Ba2Pt6AlSi (space group R-3m) / DFT (r2SCAN) / permittivity at 633 nm (ε1) 2.6 / permittivity at 633 nm (ε2) 17